Simulation summary

Calculations on KSmS2 (space group R-3m) with DFT-PBEsol (remark: other calculations of this phase find no net moment) yield a magnetic moment per formula unit of 5.0 μB.

Calculations on Pb2Fe5Ge (space group I4/mmm) with DFT-PBEsol (remark: another spin order may be lower) yield a net magnetic moment of 9.94 μB/formula unit.

With DFT-r2SCAN, we obtain for VMo2Zr3N6 (space group P3m1) (remark: another spin order may be lower) a magnetic moment of 1.32 μB per formula unit.

Calculations on Os3Y2B5 (space group C2) with DFT-r2SCAN yield a net moment of 0.00 μB/formula unit.

With HSEsol, we obtain for L21 InHfPd2 a magnetic moment of 0.00 μB per formula unit.

Calculations on V3TiO8 (space group Pmmm) with DFT-HSE06 (remark: another spin order may be lower) yield a total magnetic moment of 3.0 μB per formula unit.

With r²SCAN+rVV10, we obtain for Rb3CuMg2Br9 (space group C2/m) a magnetic moment of 0.00 μB/formula unit.

With r²SCAN+rVV10, we obtain for SnZnRh2Mg4 (space group P-4m2) a magnetic moment of 0.00 μB/formula unit.

With DFT-r2SCAN, we obtain for Ga4V2Sc (space group I4/mmm) a magnetic moment of 0.00 μB per formula unit.

With DFT-r2SCAN, we obtain for Be3ScB2 (space group P6/mmm) a net moment per formula unit of 0.00 μB.

With DFT-PBEsol, we obtain for Mn2STe (space group Pm) a magnetic moment of 0.00 μB/formula unit.

With DFT-r2SCAN, we obtain for CuRu4WVGe (space group P4/mmm) a magnetic moment of 0.00 μB per formula unit.

Calculations on MnZnSi2O6 (space group C2/c) with r²SCAN+U yield a net moment of 0.00 μB/formula unit.

Calculations on MnFe3Co3Pt (space group P4mm) with TM (remark: not the ground state) yield a magnetic moment of 16.10 μB/formula unit.

With BEEF-vdW, we obtain for PdIrBaO6 (space group P312) (remark: other calculations of this phase find no net moment) a total magnetic moment of 2.93 μB per formula unit.

With DFT-r2SCAN, we obtain for GaCu11La (space group C2/m) a net magnetic moment of 0.00 μB per formula unit.